First-principles data

HSE06 hybrid DFT run on HfCr3Al2C2 [P3m1] finished: atomic volume = 12.0 Å³/atom
r2SCAN0 run on La2W3O12 [P-421m] finished: static relative permittivity = 7.4
r2SCAN+U run on triclinic MnV(PO4)2F2 [No. 2] finished: electron effective mass m* = 2.10 m₀
PET-MAD-S 1.6 (machine-learned potential) run on monoclinic Sn6SSeTe4 [No. 8] finished: ΔE_f = -0.31 eV/atom